r2SCAN predicts that ZrNi$_{2}$ZnAl$_{4}$ (I4/mmm) (remark: metallic, and in good metals electrons carry most of the heat) has a K/G of 1.48, a longitudinal sound velocity of 6.68 km/s, a v$_{t}$ of 3.98 km/s, an average sound velocity of 4.41 km/s, a Debye temperature of 540 K and a minimum lattice thermal conductivity κ$_{min}$ of 1.4 W/m·K.